Simulation summary

| crystal | space group | case | functional | remark | result |
|---|---|---|---|---|---|
| trigonal TmAcWO6 | P312 | point defect V_Ac, in the growth that favours it most | r2SCAN with HSE06 band edges | - | formation energy with Fermi level at valence band top (charge +1) 4.16 eV; formation energy with Fermi level at valence band top (charge -3) 10.08 eV |
| monoclinic Gd2Ag2SeS3 | Cm | - | r2SCAN | - | largest spin moment within a sphere 6.96 μB |
| triclinic C12H12CoN2O6V2 | P-1 | - | r2SCAN+rVV10 | - | calculated least direct gap 1.43 eV |
| orthorhombic Al2PAs | Pca21 | (100) face, 10.2 Å film | r2SCAN | - | surface energy 0.70 J/m² |
| In3GaSe3S | - | sheet | WC | doubtful | electron affinity 4.37 eV |
| cubic MoPtAgAl | F-43m | - | PET-OMat-S (machine-learned potential) | - | lowest optical phonon at the zone centre (negative if imaginary) 106.0 cm⁻¹ |
| La2RhSn3 | Cm | - | r2SCAN | - | width of hyperbolic range 0.00 eV; mean interband ε2 from 800 to 2500 nm 37 |
| orthorhombic LaTa2N4 | Cmcm | - | r2SCAN | - | elastic constant (C11) 461 GPa; elastic constant (C12) 163 GPa; elastic constant (C13) 125 GPa; elastic constant (C22) 420 GPa; elastic constant (C23) 182 GPa; elastic constant (C33) 439 GPa |
| Mg(ClO3)2·6H2O | P21/c | - | r2SCAN+rVV10 | - | energy of formation -0.97 eV per atom |
| RhAu4 | I4/m | - | r2SCAN | - | nearest neighbours (Au–Au) 2.84 Å; nearest neighbours (Rh–Au) 2.85 Å |
| monoclinic KLiP2O6 | C2/c | - | r2SCAN | - | density 2.42 g/cm³; energy above competing phases -8 meV/atom; cohesive energy 5.09 eV/atom |
| orthorhombic Nb3GaN | Cmcm | - | r2SCAN | - | mean Bader charge (Nb) 0.96 e; mean Bader charge (Ga) -1.12 e; mean Bader charge (N) -1.76 e |
| rhombohedral K2AgIrCl6 | R-3 | - | r2SCAN+rVV10 | - | hole mass (in the ab plane) 2.7 m_e; hole mass (along c) 2.6 m_e |
| monoclinic Al2Te3 | Cc | temperature: 300, mass of: Al, mass: 67.0 | Boltzmann equation in r2SCAN+rVV10, with Al's mass set to 67 | - | share of the lattice thermal conductivity that is tunnelling between modes at 300 K by the Boltzmann equation in r2SCAN, with one element's mass changed 1.82 %; share of the heat-carrying phonons' scattering that is by four-phonon collisions at 300 K by the Boltzmann equation in r2SCAN, with one element's mass changed 11.7 %; free path beyond which half of the heat is carried at 300 K by the Boltzmann equation in r2SCAN, with one element's mass changed 71.1 nm; lattice thermal conductivity along a at 300 K by the Boltzmann equation in r2SCAN, with one element's mass changed 2.82 W/(m K); lattice thermal conductivity along b at 300 K by the Boltzmann equation in r2SCAN, with one element's mass changed 2.52 W/(m K); lattice thermal conductivity along c at 300 K by the Boltzmann equation in r2SCAN, with one element's mass changed 3.77 W/(m K) |
| trigonal TlScCr2O8 | P-3m1 | - | r2SCAN shifted to the HSE06 gap | - | refractive index at 589 nm (across c) 2.16; refractive index at 589 nm (along c) 2.15 |
| UB2O6 | C2/c | electrons | HSE06 + spin-orbit coupling | The electrons are so heavy that they may hop rather than move in bands, which the calculation assumes | Seebeck coefficient at 300 K (doping 1e+18 per cm³) -907 μV/K; Seebeck coefficient at 300 K (doping 1e+19 per cm³) -709 μV/K; Seebeck coefficient at 300 K (doping 1e+20 per cm³) -510 μV/K; Seebeck coefficient at 300 K (doping 1e+21 per cm³) -313 μV/K |